Simulation summary

Task: estimate the PBEsol result for BiNbO4 in Pnna (remark: of the electrons alone, at long wavelengths).
Answer: refractive index n 2.50 and optical birefringence 0.118

Task: estimate the r2SCAN+D3 result for V4Ba3O13 in C2/c (remark: of the electrons alone, at long wavelengths).
Answer: refractive index n 1.83 and optical birefringence 0.0558